Calculated properties

Sr₂NiPdSe₄ (C2/m) / mBEEF (remark: doubtful: it includes the strain energy of another functional's geometry) / ΔE_mix vs. Cmcm SrPdSe₂ and Cmcm SrNiSe₂: 2.163 meV/atom